DFT results

1. MnBiS₂ (C2/m): optB86b-vdW (remark: another spin order may be lower) total magnetic moment per formula unit 2.03 μB
2. BaCe2O2N2 (R-3m): DFT-r2SCAN total magnetic moment per formula unit 0.00 μB
3. ZrMoTiTe6 (R3): HSE12s (remark: another spin order may be lower) total magnetic moment per formula unit 2.41 μB
4. VMoSe₃S (P3m1): PBE+D3(BJ) (remark: another spin order may be lower) total magnetic moment per formula unit 0.87 μB
5. Li₂BeO₂ (P4₂/nmc): DFT-r2SCAN total magnetic moment per formula unit 0.00 μB
6. Y₂Fe₁₂P₇ (P6̄): DFT-r2SCAN total magnetic moment per formula unit 0.00 μB
7. C₅H₄ (I4̄2m): r2SCAN+rVV10 total magnetic moment per formula unit 0.00 μB
8. Nd3AlO6 (Cmc21): HSE06+D3 (remark: 4f moments left out) total magnetic moment per formula unit 0.00 μB
9. Hf₃GaC₂ (P6₃/mmc): DFT-PBEsol total magnetic moment per formula unit 0.00 μB
10. KPdVF7 (C2/c): r2SCAN+U total magnetic moment per formula unit 0.00 μB
11. Y₂(CN₂)₃ (yttrium cyanamide) (C2/m): DFT-PBE total magnetic moment per formula unit 0.00 μB
12. Rb₂V₂BrCl₅ (Amm2): DFT (LDA) (remark: not the ground state; doubtful) total magnetic moment per formula unit 4.5 μB